First-principles data

Sc8P3NS4 (R-3m) / r2SCAN / cell volume V (hexagonal axes, Z = 3): 833.3 Å³
Hf3TiC2Ge2 (P3m1) / PBEsol / cell volume V (8 atoms): 119.2 Å³ / volume per atom: 14.91 Å³
HfTaSi (Ima2) / PET-OMat-S (machine-learned potential) / cell volume V: 207.5 Å³ / number of atoms in the cell: 12 / volume per atom: 17.29 Å³
Mg7ScRh2Ag6 (I4mm) / r2SCAN / cell volume V (Z = 2): 556.6 Å³ / volume per atom: 17.39 Å³
Zr2NbV2Re (C2/m) / PBE / cell volume V: 214.1 Å³ / number of atoms in the cell: 12
PdAuPb (Pnma) / r2SCAN / cell volume V (12 atoms): 241.3 Å³
Mn2BiS (C2/m) / r2SCAN / cell volume V (Z = 2): 166.0 Å³
CaBi2SnO6 (R-3) / PBE / cell volume V (hexagonal axes): 467.2 Å³ / number of formula units Z: 3 / volume per atom: 15.57 Å³
Rh5Zn (P4/mmm) / rVV10 / cell volume V (6 atoms): 86.43 Å³
Fe3Pd4Cu (I4/mmm) / r2SCAN / cell volume V: 218.1 Å³ / number of formula units Z: 2
ZnY2Pd3 (P4/mmm) / LDA / cell volume V: 107.0 Å³ / number of atoms in the cell: 6
VAuGa (C2/m) / r2SCAN / cell volume V (Z = 4): 188.2 Å³
YScV2O8 (I-4) / LDA+U / cell volume V (24 atoms): 256.5 Å³ / volume per atom: 10.69 Å³
ZnGa2SiAs4 (I-42m) / r2SCAN / cell volume V: 353.6 Å³ / number of formula units Z: 2 / volume per atom: 22.10 Å³
indium niobate (Pnc2) / r2SCAN+D3(BJ)+SOC / cell volume V (Z = 2): 144.6 Å³
IrPt4Cu3 (I4/mmm) / r2SCAN / cell volume V: 221.0 Å³ / number of atoms in the cell: 16
Li2Mn3O7 (P-1) / r2SCAN / cell volume V: 234.5 Å³ / number of formula units Z: 2
LiBiO2(OH)2 (P21/c) / r2SCAN+rVV10 / cell volume V (16 atoms): 148.6 Å³
indium monosulfide (R3m) / optB88-vdW / cell volume V (hexagonal axes, Z = 6): 325.6 Å³ / volume per atom: 27.13 Å³
MgMoPt6 (P4/mmm) / PET-OMAD-S (machine-learned potential) / cell volume V (Z = 1): 119.6 Å³
Cd2SnSe2Te (Imm2) / PBEsol / cell volume V (Z = 2): 301.5 Å³
Ba2CeHgSe5 (Cmc2_1) / r2SCAN+rVV10 / cell volume V (Z = 4): 1074 Å³ / volume per atom: 29.83 Å³
HgMn(SeCN)4 (I-4) / r2SCAN / cell volume V (28 atoms): 633.6 Å³
Mn2FeCo3Si6 (C2/m) / optPBE-vdW / cell volume V (24 atoms): 259.9 Å³ / volume per atom: 10.83 Å³